## monoclinic AgCuAl (space group P21/m), (001) surface, film 8.2 angstroms in thickness
DFT (r2SCAN) results
surface energy γ: 1.42 J/m^2

## tetragonal CaGa2Se4 (calcium selenogallate) (space group I422), Ca on the Ga site (Ca_Ga)
r2SCAN+rVV10 with HSE06 band edges results
emission FWHM at 300 K for electron capture in charge state 0: 0.38 eV

## triclinic NaAuPbTe2 (space group P-1), Pb-site Sc (Sc_Pb), 1-in-6 replacement
SevenNet-l3i5 (machine-learned potential) results
substitution energy E_sub: -1.76 eV

## tetragonal ordered PdIn0.5Ga0.5 (space group P4/mmm)
DFT (r2SCAN) results
σ_abs/V for a small spherical nanoparticle in water at λ = 400–700 nm: 25 μm²/μm³
σ_abs/V for a small spherical nanoparticle in water at λ = 700–1350 nm: 5.5 μm²/μm³